DFT results

Q: What does r2SCAN give for Be2B2O5 [C2]?
A: The ρ_calc is 3.22 g/cm3, the E_compound − E_competing phases is 112 meV atom⁻¹ and the crystal binding energy relative to isolated atoms is 6.41 eV atom⁻¹.

Task: estimate the r2SCAN result for YbPuRu2 [R-3m].
Answer: Pu 5f orbital occupancy per atom 5.3, E_F-referenced center of mass of the occupied Pu 5f partial DOS -1.39 eV, Ru 4d orbital occupancy per atom 7.2 and E_F-referenced center of mass of the occupied Ru 4d partial DOS -2.40 eV

Task: estimate the SevenNet-0 (machine-learned potential) result for TiTa2VC3 [R3m].
Answer: wavenumber of the lowest-lying optical phonon at the Brillouin zone centre (negative if imaginary) 88.58 cm⁻¹

Q: What does r2SCAN and HSE06 give for Ca2SnMoO6 [P2_1/c]?
A: The ν of the strongest IR band is 332 cm⁻¹, the IR intensity of the most intense mode is 1305 km/mol, the total intensity of the IR-active modes is 9853 km/mol and the ω_LO,max is 741 cm⁻¹.

Task: estimate the r2SCAN+U result for CaMo2O(PO4)2 [Pnma].
Answer: density-of-states mass of conduction electrons 3.6 m0, 300 K effective density of conduction-band states N_C 1.7e+20 cm^-3, gap to the next-higher conduction band in the same spin channel 0.35 eV, m_h* 3.5 m0, density-of-states mass m_d* for holes 4.7 m0 and effective density of states in the valence band at room temperature 2.6e+20 cm^-3

Q: What does r2SCAN+rVV10 give for amorphous Si-N (7 at.% N, balance Si, mass density 2.479 g cm⁻³) (remark: a learned potential made the glass)?
A: The pressure is 2.7 GPa.

Q: What does r2SCAN + spin-orbit coupling give for holes in Tm2CdGe2 [P4/mbm] (remark: The undoped crystal's own electrons and holes change the coefficient by 10 μV/K or more up to 10²¹ per cm³ at 300 K, up to 10²¹ at 600 K and up to 10²¹ at 900 K, and the second set's often at heavier doping and lower temperature too. Those values, of which some even have their sign reversed, hang on the overlap, and on giving electrons and holes the same relaxation time. r2SCAN can close a real gap. In the DFT code and without spin-orbit coupling, HSE06 gives these bands no gap)?
A: The highest power factor normalised by the relaxation time at room temperature is 0.014 ×10¹⁰ W/(m K² s), the highest power factor normalised by the relaxation time at 600 K is 0.27 ×10¹⁰ W/(m K² s) and the highest power factor normalised by the relaxation time at 900 K is 1.4 ×10¹⁰ W/(m K² s).

Task: estimate the r2SCAN result for MgZn2O3 [Imm2] (at 600 K).
Answer: wavenumber below which modes carry 50% of the heat in a polycrystal with 100 nm grains 95 cm⁻¹ and wavenumber below which modes carry 90% of the heat in a polycrystal with 100 nm grains 218 cm⁻¹

Q: What does r2SCAN+rVV10 with HSE06 band edges give for a Cs vacancy defect (VCs) in CsOH·3H2O [P2_1/c] (remark: further charges may be stable)?
A: The N_unpaired (q = 0) is 1 and the N_unpaired (q = -1) is 0.00.

Task: estimate the r2SCAN result for GdPt3 [Pm-3m].
Answer: total magnetic moment per atom 0.0 μ_B/atom

Task: estimate the r2SCAN+rVV10 shifted to the HSE06 gap result for AuScSe2 [R-3m].
Answer: theoretical optical absorption onset relative to E_g 0.93 eV, direct absorption onset at α = 10 μm⁻¹ 2.81 eV, coefficient of direct absorption for 589 nm light 0.00 per μm and ideal solar cell efficiency for a 0.5 μm thick absorber with direct absorption only 7.4 %

Q: What does HSE06 give for Na4HgPu3S8 [R-3m]?
A: The theoretical energy gap for one spin direction is 2.00 eV.